Simulation summary

Crystal, Symmetry, System, Method, Remark, Result
calcium indium phosphide CaIn2P2, "R-3m, no. 166", -, r2SCAN and r2SCAN+rVV10, -, static permittivity 16.9
Mg3Te2S, "Cm, no. 8", -, B3PW91, doubtful: it includes the strain energy of another functional's geometry, energy of mixing from MgTe and MgS in the R-3m structure 32.68 meV/atom
Sc-Co-Cu compound Sc4CoCu2, "Cmmm, no. 65", -, r2SCAN+SOC, -, "orbital moments (spins along a, Co) 0.043 μB"
NbI2Br2, Immm, -, r2SCAN+rVV10, -, distance to the next valence band 0.21 eV
BaGa2P2O7, "R32, no. 155", -, N12, doubtful: the cell's symmetry or starting geometry may have kept it from a lower structure, mean electron mass 1.86 electron masses
yttrium aluminum selenide YAl3Se6, "P2_1/c, no. 14", -, r2SCAN+rVV10, -, density 4.32 g/cm³; energy above competing phases 8 meV/atom; cohesive energy 4.47 eV/atom
Ta-Pd compound TaPd, "P4/nmm, no. 129", "(101) slab, top layer Ta, then Pd", r²SCAN, -, tensile surface stress averaged over directions 2.0 N/m
potassium erbium bismuth telluride K2ErBiTe4, "P2/m, no. 10", -, r2SCAN+rVV10, -, "electrons per atom (filled shells, K 3p) 6.0; band centre from the valence band top (filled shells, K 3p) -13.60 eV; electrons per atom (filled shells, Er 5d) 1.8; electrons per atom (filled shells, Bi 6s) 2.0; band centre from the valence band top (filled shells, Bi 6s) -10.18 eV; electrons per atom (filled shells, Bi 6p) 2.5"
Eu3P6O6N8, "P-3, no. 147", -, r²SCAN, -, distance to the next valence band of its spin 0.04 eV
magnesium titanium oxide MgTi2O5, "Cmcm, no. 63", at 300 K, r²SCAN, -, lattice thermal conductivity (a) 5.5 W/(m K); lattice thermal conductivity (b) 3.6 W/(m K); lattice thermal conductivity (c) 3.8 W/(m K)
sodium chromium oxide Na3CrO4, "P2_1, no. 4", -, HSE06, -, calculated band gap 2.44 eV
magnesium vanadium oxide MgV3O4, "I4/mmm, no. 139", -, HSE06, -, calculated band gap 2.85 eV